Computed values

When tetragonal YIr₂P₂ in P4/nmm is calculated with PET-MAD-S 1.6 (machine-learned potential), the c44 is 78.02 GPa, the Poisson's ratio (Voigt–Reuss–Hill average) is 0.318, the longitudinal sound velocity vl (polycrystalline) is 4.961 km/s, the vt (polycrystal) is 2.562 km/s and the θD^el is 338.6 K.
When tetragonal Al₂AsSb in I-42d is calculated with PET-MAD-S 1.6 (machine-learned potential), the c44 is 43.65 GPa, the Poisson's ratio (Voigt–Reuss–Hill average) is 0.260, the empirically estimated Vickers hardness is 5.016 GPa, the longitudinal sound velocity vl (polycrystalline) is 5.062 km/s, the vt (polycrystal) is 2.885 km/s and the θD^el is 321.9 K.